KRuInH6 [P312] by r2SCAN meta-GGA → mh* (ab plane) 6.9 m_e